r²SCAN gives orthorhombic calcium fluoride in Pnma a Ca a-axis RMS displacement at 298 K of 0.086 angstrom, a u<sub>rms</sub>(Ca) along b at 298 K of 0.089 angstrom, an rms thermal displacement of Ca atoms parallel to c at 298 K of 0.087 angstrom, a F a-axis RMS displacement at 298 K of 0.101 angstrom, a u<sub>rms</sub>(F) along b at 298 K of 0.105 angstrom and an rms thermal displacement of F atoms parallel to c at 298 K of 0.100 angstrom.